Calculated properties

RuAgTlF6 in C2 | r²SCAN | ⟨V_Bader⟩(Tl): 31.3 Å^3 | ⟨V_Bader⟩(Ag): 21.5 Å^3 | ⟨V_Bader⟩(Ru): 10.7 Å^3 | ⟨V_Bader⟩(F): 15.6 Å^3
CuCoLaP2 in I-4m2 | r²SCAN | formation enthalpy: -0.9 eV per atom
ZnV3O(PO4)3 in P21 | r2SCAN+U | net magnetic moment μ: 0.3 μ_B/atom
PtLa3Ge2 in Pnma | r²SCAN | electron occupation of the 5d subshell per lanthanum atom: 2.0 | centre of gravity of the occupied La 5d states with respect to the Fermi energy: -2.09 eV | electron occupation of the 4f subshell per lanthanum atom: 0.2 | centre of gravity of the occupied La 4f states with respect to the Fermi energy: -1.64 eV | electron occupation of the 5d subshell per platinum atom: 8.8 | centre of gravity of the occupied Pt 5d states with respect to the Fermi energy: -3.70 eV
ZnHg3Mg2S6 in P3m1, at the lattice parameters of Cd2Hg3ZnS6 | HSE | theoretical min. direct gap: 1.379 eV
Fe2Ca2CP2 in C2/m | r²SCAN | shear modulus μ: 53.4 GPa | E-modulus: 129 GPa | ν: 0.20 | ρ_calc: 3.92 g/cc | K: 71.0 GPa | universal anisotropy index (5G_V/GR + KV/KR − 6): 0.65
Pu2ThSe3 in C2/m | r2SCAN+rVV10 | Th 6d partial density of states at the Fermi level per eV per Th atom: 0.41 | Th 5f partial density of states at the Fermi level per eV per Th atom: 0.29 | Pu 6d partial density of states at the Fermi level per eV per Pu atom: 0.23 | Pu 5f partial density of states at the Fermi level per eV per Pu atom: 1.16 | Se 4p partial density of states at the Fermi level per eV per Se atom: 0.051
SnTiSe3 in Pnma, Ga dopant on a Ti site (Ga_Ti) | the study of a defect (r2SCAN, against HSE06's band edges) | mid-gap defect formation energy in the most favourable chemical-potential limit: 0.63 eV